Calculated properties

r²SCAN run on rhombohedral BaCaRu2O8 [R-3] finished: max. phonon frequency = 852 cm-1, DOS-weighted average phonon frequency ωav = 321 cm-1, Debye temp. (from avg. phonon frequency) = 617 K, largest phonon DOS gap = 381 cm-1, zero-point vibrational energy (ZPVE) = 59.8 meV/atom, specific heat capacity at constant volume cV (T = 298 K) = 0.466 kJ/(kg K)
r2SCAN+rVV10 run on rhombohedral Hg5Se4S [R3m] (remark: may be too low, without LO-TO splitting) finished: max. phonon frequency = 257 cm-1
r²SCAN run on post-perovskite NaZnF3 [Cmcm] finished: max. phonon frequency = 508 cm-1, highest zone-centre LO frequency = 508 cm-1, DOS-weighted average phonon frequency ωav = 241 cm-1, Debye temp. (from avg. phonon frequency) = 463 K, largest phonon DOS gap = 0 cm-1, zero-point vibrational energy (ZPVE) = 44.8 meV/atom
r2SCAN+rVV10 run on tetragonal BiAl2Se4 [P4/nnc] finished: max. phonon frequency = 449 cm-1, DOS-weighted average phonon frequency ωav = 181 cm-1, Debye temp. (from avg. phonon frequency) = 348 K, largest phonon DOS gap = 81 cm-1, zero-point vibrational energy (ZPVE) = 33.7 meV/atom, specific heat capacity at constant volume cV (T = 298 K) = 0.277 kJ/(kg K)